Simulation summary

* CaNi3In2 intermetallic (space group #191): GGA-PBEsol volume 17.2 Å³/atom
* nickel digermanide (space group #225): r²SCAN volume 15.3 Å³/atom